1. AgMnIrO6 (P-31c): r2SCAN meta-GGA energy above hull 50 meV/atom, cohesive energy 4.35 eV/atom, states at Fermi level 0.26 per eV per atom, unenhanced Sommerfeld coefficient 5.58 mJ/(mol K²), density 7.34 g/cm³, formation energy with spin-orbit coupling -0.999 eV/atom
2. Ba2Mg4Sn3Bi (P-4m2): r2SCAN meta-GGA energy above hull 48 meV/atom, cohesive energy 2.88 eV/atom, states at Fermi level 0.16 per eV per atom, unenhanced Sommerfeld coefficient 3.9 mJ/(mol K²), density 5.19 g/cm³, formation energy with spin-orbit coupling -0.580 eV/atom
3. HfTi2Mn (Immm): r2SCAN meta-GGA energy above hull 21 meV/atom, cohesive energy 4.80 eV/atom, states at Fermi level 0.61 per eV per atom, unenhanced Sommerfeld coefficient 5.72 mJ/(mol K²), density 8.31 g/cm³, formation energy with spin-orbit coupling -0.063 eV/atom
4. Cu2CdO4 (I41/a): r2SCAN meta-GGA vibrational entropy (50 K) 8.4 J/(mol K), vibrational entropy (100 K) 34.3 J/(mol K), vibrational entropy (200 K) 88.9 J/(mol K), vibrational entropy (298 K) 136.5 J/(mol K), vibrational entropy (600 K) 241.5 J/(mol K), vibrational entropy (1000 K) 326.2 J/(mol K)
5. Ca3Al2Ge2 (Immm): r2SCAN meta-GGA energy above hull 0.0 meV/atom, cohesive energy 3.64 eV/atom, states at Fermi level 0.25 per eV per atom, unenhanced Sommerfeld coefficient 4.06 mJ/(mol K²), density 3.05 g/cm³
6. CuGa5S8 (P-42m): r2SCAN meta-GGA vibrational entropy (50 K) 38 J/(mol K), vibrational entropy (100 K) 122 J/(mol K), vibrational entropy (200 K) 277 J/(mol K), vibrational entropy (298 K) 395 J/(mol K), vibrational entropy (600 K) 624 J/(mol K), vibrational entropy (1000 K) 799 J/(mol K)
7. V2MoS8 (Cmm2): PBEsol+DMFT electronic heat capacity coefficient γ 12.39 mJ/(mol K²)
8. ordered Ga0.875Al0.125As (F-43m): r2SCAN meta-GGA isochoric heat capacity (50 K) 12.8 J/(mol K), isochoric heat capacity (100 K) 28.4 J/(mol K), isochoric heat capacity (200 K) 42.0 J/(mol K), isochoric heat capacity (298 K) 46.0 J/(mol K), isochoric heat capacity (600 K) 48.8 J/(mol K), isochoric heat capacity (1000 K) 49.6 J/(mol K)